Calculated properties

Co-Pt compound CoPt3 (Pm-3m) by AM05 -> elastic-constant Debye temperature TD 330.2 K
ordered In0.2Al0.8Sb (Imm2) by r2SCAN+rVV10 and r2SCAN -> dominant Raman mode frequency 113 cm⁻¹, area percentage of the strongest Raman peak 14, scattering efficiency per unit path length and solid angle of the strongest Raman peak 650 ×10⁻⁹ per cm per sr, total Raman scattering efficiency 4700 ×10⁻⁹ per cm per sr, average ion-clamped dielectric constant 10.83
beryllium oxide (BeO) (P63/m), 600 K by r²SCAN -> lattice thermal conductivity along the a axis 21 W/(m K), κph ∥ b 21 W/(m K), lattice thermal conductivity along the c axis 51 W/(m K)
indium silver sulfide (InAgS) (R-3m) by r²SCAN -> volumetric mass density 5.785 g/cm^3, mean nearest-neighbor separation 2.493 Å, unit-cell edge length a 6.205 Å, lattice constant c 26.32 Å, ⟨dNN⟩ (Ag site, 2-fold coordination) 2.375 Å
NaSb3O4Cl2 (Amm2) by HSE06 -> calculated minimum direct band gap 3.47 eV, calculated Eg^SOC 2.77 eV, calculated minimum direct band gap with spin-orbit coupling 3.43 eV
Mg-Ag-Ga compound MgAg3Ga2 (Cmmm) by r²SCAN -> ħω_p 7.55 eV, square root of the mean-square Fermi velocity 11.4 ×10⁵ m/s, ρ0λ product 10.2 ×10⁻¹⁶ Ω m², plasma frequency along the direction where it is lowest 7.24 eV, largest principal plasma frequency 7.82 eV, ρ × λ (best axis) 9.63 ×10⁻¹⁶ Ω m²
K2CdBr2Cl2 (Ama2) by r2SCAN+rVV10 -> E_form -1.72 eV/atom
delta-WN (P-6m2), dilute Co solute by r²SCAN (remark: it replaces W; with a chemical potential of 0.0 eV for the replaced atom) -> enthalpy of dissolution of the solute from its elemental form -1.01 eV
Mg-Y-Pd-Sn compound MgYPd4Sn2 (R-3m), (10-10) face, film thickness 6.7 Å by optPBE-vdW -> D(E) averaged from about 0.2 eV below to about 0.2 eV above EF 0.535 states/eV per atom
magnesium cobalt chromium oxide (Mg30CoCrO32) (P4/mmm) by r2SCAN+U -> energy above the convex hull 29 meV/atom, volumetric mass density 3.77 g/cm^3
CuP3O9 (Cc) by r2SCAN and HSE06 -> maximum thickness-shear electromechanical coupling coefficient k² 0.3 %, largest thin-film piezoelectric coefficient e31,f 0.15 C/m2, highest figure of merit for piezoelectric energy harvesting 0.39 GPa
Na-Ga-Al-Sn compound Na2GaAlSn4 (P21), (001) face by r²SCAN -> surface energy 0.68 J/m²
Cs4HfS4 (I-42m) by r2SCAN+rVV10 shifted to the HSE06 gap -> direct optical absorption onset E_onset at 1 μm⁻¹ 4.07 eV, calculated excess of the optical onset over the energy gap 0.03 eV, direct optical absorption onset E_onset at 10 μm⁻¹ 4.53 eV, α_dir(589 nm) 0.00 per μm, photovoltaic efficiency limit of a 0.5 μm film from direct optical transitions 0.0 %
calcium neptunium oxide (CaNpO4) (C2/m) by r2SCAN+rVV10 (remark: the magnetic order is undecided) -> largest local moment 0.95 μB, magnetization 0.15 T
Tm2ZnS4 (Pnma) by r2SCANh (remark: 4f levels left out) -> calculated minimum direct band gap 3.38 eV [expt.: band gap = 3.6 eV (olivine type)]
FeMoO4Cl (P4/nmm) by r2SCAN+U -> total magnetic moment per atom 0.00 Bohr magnetons per atom